Calculated properties

| Compound | Space group | Theory | Result |
|---|---|---|---|
| TiMnGa | P63/mmc | r2SCAN | electric field gradient Vzz at Ti -1.45 ×10²¹ V/m²; quadrupole asymmetry parameter for titanium 0.00; Ti NQCC (absolute value) 8.67 MHz; highest Ti NQR frequency 1.86 MHz; electric field gradient Vzz at Mn 6.37 ×10²¹ V/m²; quadrupole asymmetry parameter for manganese 0.00 |
| Y2ZnGe | P21/m | r2SCAN | electric field gradient Vzz at Zn 2.49 ×10²¹ V/m²; quadrupole asymmetry parameter for zinc 0.55; Zn NQCC (absolute value) 7.33 MHz; highest Zn NQR frequency 2.09 MHz; electric field gradient Vzz at Ge -1.92 ×10²¹ V/m²; quadrupole asymmetry parameter for germanium 0.14 |
| Pd3CuAu4 | C2/m | r2SCAN | electric field gradient Vzz at Cu 0.93 ×10²¹ V/m²; quadrupole asymmetry parameter for copper 0.17; Cu NQCC (absolute value) 4.95 MHz; highest Cu NQR frequency 2.49 MHz |
| KMoO3(IO3) | P21/c | r2SCAN | electric field gradient Vzz at K -1.09 ×10²¹ V/m²; quadrupole asymmetry parameter for potassium 0.91; K NQCC (absolute value) 1.58 MHz; highest K NQR frequency 0.895 MHz; electric field gradient Vzz at Mo 6.54 ×10²¹ V/m²; quadrupole asymmetry parameter for molybdenum 0.27 |
| Ta2Ir2In | P4/mbm | r2SCAN | electric field gradient Vzz at Ta 37.1 ×10²¹ V/m²; Ta NQCC (absolute value) 2847 MHz; highest Ta NQR frequency 609 MHz; electric field gradient Vzz at In 0.29 ×10²¹ V/m²; quadrupole asymmetry parameter for indium 0.00 |
| Mg3Ag3AuZn2 | P-62m | r2SCAN | electric field gradient Vzz at Mg -0.94 ×10²¹ V/m²; quadrupole asymmetry parameter for magnesium 0.49; Mg NQCC (absolute value) 4.54 MHz; highest Mg NQR frequency 1.30 MHz; electric field gradient Vzz at Ag -2.54 ×10²¹ V/m² |
| C8H14ClN3O4S | P21 | r2SCAN+rVV10 | electric field gradient Vzz at S -26.8 ×10²¹ V/m²; quadrupole asymmetry parameter for sulfur 0.56; S NQCC (absolute value) 44.9 MHz; highest S NQR frequency 23.6 MHz; electric field gradient Vzz at Cl 3.08 ×10²¹ V/m²; quadrupole asymmetry parameter for chlorine 0.39 |
| Sr3Pd8Cu | R3m | r2SCAN | electric field gradient Vzz at Cu -0.69 ×10²¹ V/m²; quadrupole asymmetry parameter for copper 0.00; Cu NQCC (absolute value) 3.69 MHz; highest Cu NQR frequency 1.85 MHz |
| NiCoV4O12 | P1 | r2SCAN+U | electric field gradient Vzz at Ni 1.86 ×10²¹ V/m²; quadrupole asymmetry parameter for nickel 0.06; Ni NQCC (absolute value) 7.29 MHz; highest Ni NQR frequency 3.65 MHz; electric field gradient Vzz at Co 8.69 ×10²¹ V/m²; quadrupole asymmetry parameter for cobalt 0.27 |
| Rb2TcI2Cl4 | I4/mmm | r2SCAN+rVV10 | electric field gradient Vzz at Cl 13.9 ×10²¹ V/m²; quadrupole asymmetry parameter for chlorine 0.04; Cl NQCC (absolute value) 27.4 MHz; highest Cl NQR frequency 13.7 MHz |
| Ba2InBi4 | I4/mmm | r2SCAN+rVV10 | electric field gradient Vzz at Ba 3.62 ×10²¹ V/m²; quadrupole asymmetry parameter for barium 0.93; Ba NQCC (absolute value) 20.6 MHz; highest Ba NQR frequency 11.7 MHz; electric field gradient Vzz at In 4.32 ×10²¹ V/m²; quadrupole asymmetry parameter for indium 0.00 |
| MnV2(PO4)3 | C2/c | r2SCAN+U | electric field gradient Vzz at Mn -3.78 ×10²¹ V/m²; quadrupole asymmetry parameter for manganese 0.07; Mn NQCC (absolute value) 30.1 MHz; highest Mn NQR frequency 9.03 MHz; electric field gradient Vzz at V -7.83 ×10²¹ V/m²; quadrupole asymmetry parameter for vanadium 0.26 |